* ThNi$_2$Ge$_2$ [No. 139]: DFT (r2SCAN) magnetic moment 0.00 μB per formula unit
* AgGe2SbTe4 [P4/mmm]: r2SCAN+rVV10 total magnetic moment 0.00 μB/formula unit
* Hf$_3$Nb$_2$Os$_4$Pd [No. 123]: DFT (r2SCAN) net moment m per formula unit 0.00 Bohr magnetons
* ErAgSn [No. 216]: WC (remark: another spin order may be lower) net moment per formula unit 2.58 μB
* Na32Mn7HfO32 [P1]: r2SCAN+U (remark: the magnetic order is undecided) magnetic moment 21.00 μB per formula unit
* FePt$_2$Ni [No. 123]: HSEsol net moment per formula unit 5.64 μB
* CrMn$_2$GaN [No. 131]: DFT (LDA) (remark: another spin order may be lower) net moment per formula unit 1.55 μB
* potassium tetrabromomercurate [No. 227]: DFT (r2SCAN) net magnetic moment 0.00 μB/formula unit
* Sc$_3$PN [No. 62]: DFT (r2SCAN) (remark: the magnetic order is undecided) magnetic moment per formula unit 0.83 μB
* CoAuCu [No. 156]: rSCAN net moment m per formula unit 0.00 Bohr magnetons
* Zr$_2$Co$_2$In [No. 127]: r2SCAN+rVV10 magnetic moment per formula unit 0.00 μB
* Ag$_{16}$Hg$_8$Ge$_7$IrO$_{32}$ [No. 1]: DFT (r2SCAN) total spin moment per formula unit 0.00 μB
* KMnRuO$_6$ [No. 149]: DFT (r2SCAN) total magnetic moment 0.00 μB/formula unit
* MnCoRh2Al4 [I4mm]: DFT-PBEsol (remark: another spin order may be lower) magnetic moment per formula unit 1.68 μB
* uraninite (uranium dioxide): PBE0 (remark: in its own antiferromagnetic order) total magnetic moment per formula unit 0.00 μB
* molybdenum tribromide [No. 193]: DFT (LDA) (remark: other calculations of this phase find no net moment) net magnetic moment 2.15 μB per formula unit
* o-silicon diphosphide [No. 62]: hybrid DFT (HSE06) magnetic moment per formula unit 0.00 μB
* Mo$_3$CrN$_4$ [No. 166]: DFT (r2SCAN) (remark: doubtful; another spin order may be lower) magnetic moment 3.00 μB per formula unit
* ThAl$_3$ [No. 194]: DFT (r2SCAN) net moment per formula unit 0.00 μB
* ilmenite TiSnO$_3$: r2SCANh total magnetic moment 0.00 μB per formula unit
* Mg$_2$VRh$_4$Al [No. 227]: DFT (r2SCAN) magnetic moment 0.00 μB/formula unit
* post-perovskite calcium iridate: hybrid DFT (HSE06) (remark: in its own antiferromagnetic order) net moment 0.00 μB/formula unit
* Cs2Ni(NO3)4 [P-1]: r2SCAN+U magnetic moment per formula unit 2.00 μB
* PbIn$_2$S$_4$ [No. 62]: r2SCAN+rVV10 total magnetic moment per formula unit 0.00 μB